First-principles data

We ran DFT-r2SCAN on Ir$_{3}$Zr$_{5}$ (P6$_{3}$/mcm) and found that its net magnetization is 0.00 μ_B/atom.